Ba6 Cl2 O12 Pt1 Ru2 in P3̄m1, trigonal; r2SCAN; average on-site plus induced spin moment μ_s per Ru 3 μ_B